DFT results

SevenNet-l3i5 (machine-learned potential) predicts that V2Co2SiGe [P-4m2] has an enthalpy of mixing ΔH$_{mix}$ from the F$\bar{4}$3m end members VCoSi and VCoGe of 0.310 meV atom⁻¹.